According to r²SCAN, PbSb2O6 in P-31m has a unit-cell volume of 132.5 Å³ and a number of atoms in the cell of 9.
According to HSE06, Sc₈Te₃Se in Amm2 has a conventional cell volume of 522.0 Å³ and a number of formula units Z of 2.